First-principles data

DFT-r2SCAN run on tetragonal Ca₂SeS in P4/mmm, calculated at 300 K finished: κL along a in a single 100 nm grain = 8.1 W/(m·K), intragranular κ_lat along the b axis (grain size 100 nm) = 8.1 W/(m·K), lattice thermal conductivity along the c axis within a single 100 nm grain = 6.3 W/(m·K)
HSE06+SOC run on rhombohedral MgZnS₂ in R3m, holes finished: thermopower at 900 K for a doping level of 1e+18 cm⁻³ = 771 uV/K, thermopower at 900 K for a doping level of 1e+19 cm⁻³ = 573 uV/K, thermopower at 900 K for a doping level of 1e+20 cm⁻³ = 376 uV/K, thermopower at 900 K for a doping level of 1e+21 cm⁻³ = 191 uV/K
DFT-r2SCAN run on orthorhombic Ca₃Zr₂O₇ in Cmc2₁ finished: rigidity modulus = 74 GPa, modulus of elasticity = 189 GPa
PBEsol+D3(BJ) run on InSeBr in P21/m (remark: doubtful: it includes the strain energy of another functional's geometry) finished: relative total energy (P63mc phase taken as zero) = 7.21 meV atom⁻¹
DFT-HSE06 run on trigonal Cs₃In₂F₉ in P3̄m1 finished: calculated minimum direct band gap = 6.18 eV, calculated Eg (with SOC) = 6.15 eV
DFT-r2SCAN run on monoclinic La₃Y₄S₈ in C2/m finished: volume-normalized absorption cross section of a small nanosphere in water (400–700 nm) = 22 μm²/μm³, volume-normalized absorption cross section of a small nanosphere in water (700–1350 nm) = 30 μm²/μm³
DFT-r2SCAN run on tetragonal Y₂Pd₃CuGa₄ in P4̄m2 finished: absorptive part of the interband relative permittivity at 3 eV = 5.8, absorptive part of the interband relative permittivity at 5 eV = 6.4
a thermal average over PBEsol's bands (fitted to HSE06's) run on γ-CuBr in F-43m finished: m*_cond (electrons, HSE06 bands) = 0.246 m0
DFT-r2SCAN run on monoclinic CaGe₂VO₆ in C2/c finished: antiferromagnetic-to-paramagnetic transition temperature = 86 K, magnetic transition temperature (MFA) = 340 K, Weiss constant θ = -345 K, magnon band width = 60 meV, highest magnon speed = 24 km/s, spin-wave velocity along the slowest direction = 8.3 km/s
DFT-r2SCAN run on CoFeRh4S8 in F-43m, neutral Co vacancy, Co-rich finished: formation energy before relaxation = 1.38 eV, change in total magnetic moment = 5 Bohr magnetons
r2SCAN+rVV10 with HSE06 band edges run on P4₂/mnm MgH₂(100) deposited on Imma MgB₇(011) finished: valence-band edge of MgH₂ above that of MgB₇ = -2.27 eV, conduction-band edge of MgH₂ above that of MgB₇ = 0.46 eV
DFT-r2SCAN run on monoclinic CsK₃RbF₅ in Cm (remark: doubtful) finished: directional harmonic mean hole mass ⟨1/mh*⟩⁻¹ = 5.534 m0